{"formula": "Fe₃O₃Br₂", "sg": "Immm", "xc": "r²SCAN+rVV10", "ΔEf [eV atom⁻¹]": -1.24}
{"formula": "19H-SiC", "sg": "P3m1", "xc": "r²SCAN", "ΔEf [eV atom⁻¹]": -0.36, "measured": "SiC (3C, F-43m): formation enthalpy -62.7 kJ/mol (298 K)"}
{"formula": "AlPt₅Cr₂", "sg": "P4/mmm", "xc": "PBE", "ΔEf [eV atom⁻¹]": -0.44}
{"formula": "HfCsF₅", "sg": "Cm", "xc": "r²SCAN", "ΔEf [eV atom⁻¹]": -3.85}
{"formula": "RuTaCN", "sg": "P3m1", "xc": "PBEsol", "ΔEf [eV atom⁻¹]": 0.08}
{"formula": "cubic BP", "xc": "MS2", "ΔEf [eV atom⁻¹]": -0.53, "measured": "formation enthalpy -27.6 kcal/mol, or -0.598 eV/atom (cubic, 298 K)"}
{"formula": "TcO₂·2H₂O", "sg": "C2/m", "xc": "r²SCAN+rVV10", "ΔEf [eV atom⁻¹]": -1.22}
{"formula": "RbGeBr₃", "sg": "Pmc2₁", "xc": "r²SCAN+rVV10", "ΔEf [eV atom⁻¹]": -1.17}
{"formula": "Al₂ScN₃", "sg": "P3m1", "xc": "PBE", "ΔEf [eV atom⁻¹]": -1.38}
{"formula": "Li₂ThC₃N₆", "sg": "R-3c", "xc": "r²SCAN", "ΔEf [eV atom⁻¹]": -0.74}
{"formula": "TlKS₂", "sg": "I4/mcm", "xc": "HSE06", "ΔEf [eV atom⁻¹]": -0.69}
{"formula": "LiAl2Se3Br", "sg": "Cm", "xc": "PBEsol", "ΔEf [eV atom⁻¹]": -1.01}